Mg2Mn2S3Se (Cm) was studied in r2SCAN, where its total magnetic moment per atom equals 0.00 μB/atom.
Within r2SCAN+rVV10 and r2SCAN, rhombohedral BiTe$_{3}$Y (R3m, #160) is found to have a frequency of the strongest Raman-active phonon of 110 cm⁻¹, a percent area of the most intense Raman band of 36, an absolute Raman efficiency of the dominant peak of 45000 ×10⁻⁹ per cm per sr, a differential Raman cross section per unit volume summed over all lines of 120000 ×10⁻⁹ per cm per sr and an average electronic contribution to the dielectric constant of 13.21.
Mn7SbO8(AsO4) (Imma) was studied in r2SCAN+U, where its total magnetic moment per atom equals 0.24 μB/atom.
Within r2SCAN, tetragonal In$_{2}$P$_{4}$SnZn (I$\bar{4}$2m, #121) is found to have a u$_{rms}$ of Zn along c at 298 K of 0.104 Å, a square root of the mean-square displacement (MSD) of Zn along an axis normal to c at 298 K of 0.104 Å, a u$_{rms}$ of In along c at 298 K of 0.096 Å, a square root of the mean-square displacement (MSD) of In along an axis normal to c at 298 K of 0.097 Å, a u$_{rms}$ of Sn along c at 298 K of 0.088 Å and a square root of the mean-square displacement (MSD) of Sn along an axis normal to c at 298 K of 0.090 Å.
barium manganese indium selenide (Ba2MnInSe5) (Cmc2_1) was studied in r2SCAN+rVV10, where its largest phonon frequency in the Brillouin zone equals 261 cm⁻¹.
trigonal CaF$_{6}$GaIn (P312, #149) was studied in r2SCAN shifted to the HSE06 gap, where its ordinary refractive index at 589 nm equals 1.60 and its refractive index along the c axis at 589 nm equals 1.59.
Electrons in Sr2Sc2O5 (C2/m) was studied in HSE06+SOC, where its maximum PF/τ at 300 K equals 12 ×10¹⁰ W/(m K² s), its maximum PF/τ at 600 K equals 33 ×10¹⁰ W/(m K² s) and its maximum PF/τ at 900 K equals 55 ×10¹⁰ W/(m K² s).
A molybdenum vacancy defect (v$_{\mathrm{Mo}}$) in triclinic Ag$_{2}$Mo$_{2}$O$_{7}$ (Wyckoff position 2i (0.33, 0.32, 0.75), chemical potentials set by the decomposition products) was studied in r2SCAN with HSE06 band edges (remark: further charges may be stable), where its defect formation energy ΔH$_{D}$,q (q = -1, E$_{F}$ = E$_{V}$) equals 5.43 eV, its defect formation energy ΔH$_{D}$,q (q = -2, E$_{F}$ = E$_{V}$) equals 6.79 eV, its defect formation energy ΔH$_{D}$,q (q = -3, E$_{F}$ = E$_{V}$) equals 9.43 eV, its defect formation energy ΔH$_{D}$,q (q = -4, E$_{F}$ = E$_{V}$) equals 12.09 eV and its defect formation energy ΔH$_{D}$,q (q = -5, E$_{F}$ = E$_{V}$) equals 13.86 eV.
monoclinic BGa$_{6}$ (C2/m, #12) was studied in r2SCAN, where its E$_{form}$ equals 0.08 eV per atom.
The (103) surface of defect chalcopyrite ZnGa2Se4 (I-4) was studied in r2SCAN+rVV10, where its surface formation energy equals 0.68 J/m^2.
a-Si$_{0.94}$P$_{0.06}$O$_{2.03}$ was studied in r2SCAN+rVV10 (remark: a learned potential made the glass), where its material density equals 2.245 g/cc, its Young modulus equals 64.312 GPa, its mean coordination of the cations equals 3.990, its mean bond length equals 1.618 Å and its energy of formation ΔE$_{f}$ equals -2.906 eV per atom.
orthorhombic Ca$_{2}$Ir$_{2}$Mg (Immm, #71) was studied in r2SCAN, where its bulk elastic modulus equals 81 GPa.